First-principles data

[HSE06] Fe₃Ni₃SbAs₂ (No. 189) (remark: not the ground state): volume = 14.4 Å³/atom
[PET-OMAD-S (machine-learned potential)] OsGa₃ (No. 136), external pressure of 9 GPa: volume = 16.6 Å³/atom
[r²SCAN] ErCoSi₂ (No. 63): volume = 15.7 Å³/atom
[GGA-PBEsol] YFeB (No. 129), (001) in-plane biaxial strain of +3%: volume = 16.0 Å³/atom
[r2SCAN+rVV10] Ra₂VSe₄ (No. 11): volume = 31.7 Å³/atom
[PET-OMat-S (machine-learned potential)] BaMgZn₂Ge₂ (No. 12): volume = 22.4 Å³/atom
[r²SCAN] RhZn₂ (No. 62): volume = 13.5 Å³/atom
[HSE06] TaMoIr10 (C2/m): volume = 14.3 Å³/atom
[r²SCAN] Cu₂GaGe (No. 11): volume = 15.5 Å³/atom
[r²SCAN] Ba5Pt (Cm): volume = 54.1 Å³/atom
[r²SCAN] TlBaClF₄ (No. 12): volume = 24.6 Å³/atom
[HSE06] Cd4ZnS4Te (I-4m2): volume = 26.0 Å³/atom